Calculated properties

According to r2SCAN+rVV10, B2P3 (Pm) has a unit cell volume (Z = 4) of 267.4 Å³.

At the r2SCAN level, PbS2 (Pa-3) shows a unit cell volume (Z = 4) of 332.4 Å³ and a volume per atom of 27.70 Å³.

According to LDA, tetragonal HgCu2I4 has a unit cell volume of 424.2 Å³, a number of formula units Z of 2 and a volume per atom of 30.30 Å³.

At the PET-OMat-S (machine-learned potential) level, InZnAgTe3 (Cm) shows a unit cell volume (12 atoms) of 398.5 Å³.

At the HSEsol level, Ga2GeSe (I-42d) shows a unit cell volume (16 atoms) of 371.8 Å³.

According to r2SCAN+rVV10, TaSn2Te6 (C2/m) has a unit cell volume of 564.7 Å³, a number of formula units Z of 2 and a volume per atom of 31.37 Å³.

At the HSE06 level, CdLuCsTe3 (Cmcm) shows a unit cell volume (Z = 4) of 910.8 Å³.

According to PBEsol, L12 LuPt3 (Pm-3m) has a unit cell volume of 65.28 Å³ and a number of atoms in the cell of 4.

According to HSE12s, CoFeLaP2 (I-4m2) has a unit cell volume of 152.7 Å³ and a number of formula units Z of 2.

According to r2SCAN, Y2Si3O3N4 (P-42_1m) has a unit cell volume (24 atoms) of 282.5 Å³.

At the r2SCAN+rVV10 level, zinc-blende CdSe shows a unit cell volume of 228.2 Å³, a number of atoms in the cell of 8 and a volume per atom of 28.53 Å³.

According to EAM (force field), Ni12CoFe3 (Amm2) has a unit cell volume (Z = 2) of 353.4 Å³.

At the r2SCAN+U level, CoBaSiO4 (P6_3) shows a unit cell volume of 627.5 Å³ and a number of formula units Z of 6.

At the r2SCAN level, K2Na2BeP2 (R-3m) shows a unit cell volume (hexagonal axes) of 581.9 Å³, a number of formula units Z of 3 and a volume per atom of 27.71 Å³.

According to PBEsol, ordered Sn0.625Si0.375 (P-43m) has a unit cell volume of 230.7 Å³ and a number of atoms in the cell of 8.

At the r2SCAN+U level, Nb2NiBa3O9 (P-3m1) shows a unit cell volume of 204.0 Å³ and a number of formula units Z of 1.

According to PET-OMAD-S (machine-learned potential), HfCs2Cl4Br2 (C2/m) has a unit cell volume (Z = 2) of 569.7 Å³.

According to LDA, PtNbS2Se2 (C2/m) has a unit cell volume of 238.4 Å³ and a number of atoms in the cell of 12.

According to SevenNet-l3i5 (machine-learned potential), modderite (CoAs) has a unit cell volume (Z = 4) of 107.5 Å³ and a volume per atom of 13.44 Å³.

At the LDA level, ZnBeO2 (I-42d) shows a unit cell volume (Z = 4) of 138.0 Å³ and a volume per atom of 8.625 Å³.

At the PET-OMat-S (machine-learned potential) level, SnGeSi10 (P1) shows a unit cell volume of 260.8 Å³ and a number of formula units Z of 1.

According to r2SCAN, Rh4LaB4 (P4_2/n) has a unit cell volume (18 atoms) of 230.4 Å³.

According to r2SCAN, HgInAg6Mg4 (P2/m) has a unit cell volume (Z = 1) of 220.6 Å³ and a volume per atom of 18.38 Å³.

At the SevenNet-0 (machine-learned potential) level, Cu7Nb (Fm-3m) shows a unit cell volume of 419.6 Å³, a number of formula units Z of 4 and a volume per atom of 13.11 Å³.